Calculated properties

According to r2SCAN, an isolated Bi impurity in θ-Al₂Cu (remark: it replaces Al; with a chemical potential of 0.0 eV for the replaced atom) has a heat of solution from its element of 1.63 eV.
At the r2SCAN level, a dilute Mg solute in C15 LaNi2 in Fd-3m (remark: it replaces La; with a chemical potential of -0.23 eV for the replaced atom) shows a heat of solution from its element of -0.33 eV.